Ga2Se5 (C2/m) | r2SCAN with independent particles and HSE06's gap, where absorption reaches 1 per μm (remark: by direct transitions alone, 0.49 eV above the indirect gap) | photon energy at which the absorption coefficient reaches 1 μm⁻¹: 2.24 eV
CuMnVO4 (Cmcm), gap: HSE06, wavelength: 589, thickness: 500 | r2SCAN+U with independent particles and HSE06's gap, where absorption reaches 1 per μm (remark: by direct transitions alone, 0.10 eV above the indirect gap) | photon energy at which the absorption coefficient reaches 1 μm⁻¹: 2.52 eV
GaAlN2 (Pna21) | r2SCAN+rVV10 with independent particles and HSE06's gap, where absorption reaches 1 per μm | photon energy at which the absorption coefficient reaches 1 μm⁻¹: 4.48 eV
chalcopyrite AgAlS2 (I-42d) | r2SCAN with independent particles and HSE06's gap, where absorption reaches 1 per μm | photon energy at which the absorption coefficient reaches 1 μm⁻¹: 3.33 eV
Mg3Te2Se (R-3m) | an independent-particle absorption spectrum (r2SCAN, shifted to G0W0's gap) (remark: by direct transitions alone, 0.84 eV above the indirect gap) | photon energy at which the absorption coefficient reaches 1 μm⁻¹: 3.33 eV